Simulation summary

| Compound | Symmetry | Method | Remark | Result |
|---|---|---|---|---|
| Ca12ZrTi11B24O72 | P-1 | DFT (r2SCAN) | - | unit cell volume 1261 Å³; number of atoms in the cell 120 |
| CuTmAs2 | P4/nmm | MACE-MPA-0 (machine-learned potential) | not the ground state | cell volume V (Z = 2) 147.7 Å³ |
| MnNaRbI4 | I-4 | r2SCAN+U | - | cell volume V 617.0 Å³; number of formula units Z 2; volume per atom 44.07 Å³ |
| Ga3AlCu2O8 | R-3m | DFT (PBEsol) | - | unit-cell volume (hexagonal axes) 423.4 Å³; number of formula units Z 3 |